MgNi2Al (P4/mmm) by HISS -> incompressibility 124 GPa
AuYSrTeSe2 (Cmcm) by r²SCAN+rVV10 -> E_form -1.57 eV/atom